First-principles data

crystal, symmetry, method, result
Ba10N5ICl4, R-3m, r²SCAN+rVV10, average partial charge on barium by Bader partitioning 1.35 e; average partial charge on nitrogen by Bader partitioning -1.86 e; average partial charge on iodine by Bader partitioning -0.79 e; average partial charge on chlorine by Bader partitioning -0.85 e
CoO24P6Sb2V3, P1, r²SCAN+U, average partial charge on cobalt by Bader partitioning 1.49 e; average partial charge on vanadium by Bader partitioning 2.17 e; average partial charge on antimony by Bader partitioning 2.10 e; average partial charge on phosphorus by Bader partitioning 3.89 e; average partial charge on oxygen by Bader partitioning -1.48 e
Cl4HfI2Rb2, I4/mmm, r²SCAN+rVV10, average partial charge on rubidium by Bader partitioning 0.87 e; average partial charge on hafnium by Bader partitioning 2.37 e; average partial charge on iodine by Bader partitioning -0.62 e; average partial charge on chlorine by Bader partitioning -0.72 e
BaMnS3, C2/c, r²SCAN, average partial charge on barium by Bader partitioning 1.55 e; average partial charge on manganese by Bader partitioning 1.34 e; average partial charge on sulfur by Bader partitioning -0.96 e
CoCuZr, Cmcm, r²SCAN, average partial charge on zirconium by Bader partitioning 1.47 e; average partial charge on cobalt by Bader partitioning -1.02 e; average partial charge on copper by Bader partitioning -0.45 e
ScAm2TaO7, Imma, r²SCAN, average partial charge on scandium by Bader partitioning 2.13 e; average partial charge on americium by Bader partitioning 2.09 e; average partial charge on tantalum by Bader partitioning 3.04 e; average partial charge on oxygen by Bader partitioning -1.34 e
CuGa2Rh, Cmme, r²SCAN, average partial charge on rhodium by Bader partitioning -0.75 e; average partial charge on copper by Bader partitioning -0.10 e; average partial charge on gallium by Bader partitioning 0.42 e
Al4Co2GaZr, I4/mmm, r²SCAN, average partial charge on zirconium by Bader partitioning 1.10 e; average partial charge on cobalt by Bader partitioning -2.71 e; average partial charge on gallium by Bader partitioning -0.99 e; average partial charge on aluminum by Bader partitioning 1.32 e
Ba3Ni2Sb4, C2/m, r²SCAN+rVV10, average partial charge on barium by Bader partitioning 1.26 e; average partial charge on nickel by Bader partitioning -0.30 e; average partial charge on antimony by Bader partitioning -0.79 e
O4SnTi, I-4m2, r²SCAN, average partial charge on titanium by Bader partitioning 2.38 e; average partial charge on tin by Bader partitioning 2.64 e; average partial charge on oxygen by Bader partitioning -1.25 e
C4H4BrCsN2O3, P21/c, r²SCAN+rVV10, average partial charge on cesium by Bader partitioning 0.89 e; average partial charge on carbon by Bader partitioning 1.25 e; average partial charge on oxygen by Bader partitioning -1.24 e; average partial charge on nitrogen by Bader partitioning -1.34 e; average partial charge on hydrogen by Bader partitioning 0.32 e; average partial charge on bromine by Bader partitioning -0.77 e
La2ZrTe5, Pnma, r²SCAN+rVV10, average partial charge on lanthanum by Bader partitioning 1.71 e; average partial charge on zirconium by Bader partitioning 1.78 e; average partial charge on tellurium by Bader partitioning -1.04 e
AuIrLa3, Cmcm, r²SCAN, average partial charge on lanthanum by Bader partitioning 1.27 e; average partial charge on iridium by Bader partitioning -2.07 e; average partial charge on gold by Bader partitioning -1.75 e
ordered RaTe0.75Se0.25, Cmmm, r²SCAN+rVV10, average partial charge on radium by Bader partitioning 1.45 e; average partial charge on tellurium by Bader partitioning -1.44 e; average partial charge on selenium by Bader partitioning -1.49 e
AcBa2F8Tl, I-4m2, r²SCAN, average partial charge on thallium by Bader partitioning 0.87 e; average partial charge on barium by Bader partitioning 1.73 e; average partial charge on actinium by Bader partitioning 2.48 e; average partial charge on fluorine by Bader partitioning -0.85 e
CaCd2Pd, Pnma, r²SCAN, average partial charge on calcium by Bader partitioning 1.38 e; average partial charge on palladium by Bader partitioning -1.00 e; average partial charge on cadmium by Bader partitioning -0.19 e